Calculated properties

Crystal	Symmetry	Theory	Separation of the closest pair of atoms [angstrom]
Al3GaInAs5	Cm	DFT-HSE06	2.445